Calculated properties

compound & space group & case & theory & result \\
\hline
Cu3AsS4 & P-43m & - & PBEsol & mean density of states in a window of roughly ±0.4 eV centred on E$_F$ 0.385 states/eV per atom \\
C$_2$Ge$_2$Si$_3$Sn & P3m1 & neutral Si-site vacancy (site 6 of 6), periodic cell with 48 atoms & LDA & mean density of states in a window of roughly ±0.4 eV centred on E$_F$ 0.148 states/eV per atom \\
MoN$_4$Nb$_3$Ti$_4$ & I4mm & - & PBEsol & mean density of states in a window of roughly ±0.4 eV centred on E$_F$ 0.584 states/eV per atom; Voigt–Reuss–Hill shear modulus 81.45 GPa; Young's modulus E in the Hill approximation 218.6 GPa; highest Γ-point phonon frequency of the simulation cell 666.2 cm⁻¹; polycrystalline Poisson's ratio ν (Hill average) 0.342; polycrystalline longitudinal sound velocity 6.947 km/s \\
Al$_{12}$Ga$_3$Zn & P4/mmm & neutral Al-site vacancy (site 1 of 5), periodic cell with 32 atoms & r2SCAN+D3(BJ) & mean density of states in a window of roughly ±0.4 eV centred on E$_F$ 0.369 states/eV per atom \\
ordered In$_{0.5}$Ga$_{0.5}$Bi & Amm2 & - & OFR2 & mean density of states in a window of roughly ±0.4 eV centred on E$_F$ 0.128 states/eV per atom \\
O$_8$TaTi$_2$Zr & P422 & - & SCAN & mean density of states in a window of roughly ±0.4 eV centred on E$_F$ 0.259 states/eV per atom; spin polarization around the Fermi energy 86.62 %; maximum site-projected spin moment 0.443 Bohr magnetons \\
Ti & P6/mmm & - & vdW-DF3-opt1 & mean density of states in a window of roughly ±0.4 eV centred on E$_F$ 1.145 states/eV per atom \\
LuSe & P63/mmc & - & r2SCAN & mean density of states in a window of roughly ±0.4 eV centred on E$_F$ 0.338 states/eV per atom \\
PdAu4In & C2/m & neutral In vacancy, 36-atom cell & r2SCAN & mean density of states in a window of roughly ±0.4 eV centred on E$_F$ 0.305 states/eV per atom \\
WC-type TaC & P-6m2 & - & rSCAN & mean density of states in a window of roughly ±0.4 eV centred on E$_F$ 0.721 states/eV per atom \\
Ba2Hg & I4/mmm & Ga substituting for Hg, 1 in 9 & PBEsol & mean density of states in a window of roughly ±0.4 eV centred on E$_F$ 0.924 states/eV per atom \\
LuY & P$\bar{3}$m1 & (4,4) superlattice & LAK & mean density of states in a window of roughly ±0.4 eV centred on E$_F$ 1.527 states/eV per atom \\